We ran r²SCAN on Cu4Au5Zn (space group P4/mmm) and found that its volume-normalised absorption cross-section of a small spherical particle in water over 400–700 nm is 29 μm²/μm³ and its volume-normalised absorption cross-section of a small spherical particle in water over 700–1350 nm is 0.90 μm²/μm³.